Simulation summary

Task: estimate the DFT (r2SCAN) result for Ca2Ni3AgSb4 (space group P-4m2).
Answer: calculated band gap 0.00 eV

Q: What does CAM-B3LYP give for GeTiO4 (space group Cmmm)?
A: The calculated band gap is 6.05 eV.

Q: What does DFT (r2SCAN) give for TiSn4O6 (space group P-421c)?
A: The calculated band gap is 1.18 eV.

Q: What does DFT (LDA) give for Sc3CPb (space group Pm-3m)?
A: The calculated band gap is 0.00 eV.

Q: What does hybrid DFT (HSE06) give for the (100) surface of Ca2SnS4 (space group Pbam) (14.1 Å film)?
A: The calculated band gap is 1.47 eV.
As measured, bulk Ca2SnS4 (orthorhombic) has a band gap of 2.32 eV.

Q: What does DFT (LDA) give for Hf4SbC2As (space group P-6m2)?
A: The calculated band gap is 0.00 eV.

Task: estimate the r²SCANh result for Sm4GaSbS9 (space group Aea2) (based on the r2SCAN crystal structure) (remark: 4f levels left out).
Answer: calculated band gap 3.15 eV
When it is measured, the optical gap is 2.23 eV (orthorhombic).

Q: What does DFT-PBEsol give for Pb3SnSeSTe2 (space group Pm) ((2,2) superlattice)?
A: The calculated band gap is 0.23 eV.

Q: What does hybrid DFT (HSE06) give for U2H2I3Br (space group P3m1)?
A: The calculated band gap is 1.92 eV.

Task: estimate the WC result for LiAgTlAlS4 (space group I-4).
Answer: calculated band gap 1.23 eV

Q: What does r²SCAN-L give for CsGeTeS2 (space group P1)?
A: The calculated band gap is 1.33 eV.

Q: What does hybrid DFT (HSE06) give for PbFCl-type bismuth(III) oxybromide?
A: The calculated band gap is 3.04 eV.
In the lab, BiOBr (P4/nmm) shows a band gap of 2.75 eV.

Q: What does hybrid DFT (HSE06) give for TiRhCuSi2 (space group I-4m2)?
A: The calculated band gap is 0.00 eV.

Task: estimate the hybrid DFT (HSE06) result for ordered Sn0.75Ge0.25Se (space group Pm).
Answer: calculated band gap 0.95 eV

Q: What does hybrid DFT (HSE06) give for SrScGaSiO6 (space group P21/c)?
A: The calculated band gap is 6.27 eV.

Task: estimate the mBEEF result for the (100) surface of Hf2Ga2Al (space group Fdd2) (11.6 Å film).
Answer: calculated band gap 0.00 eV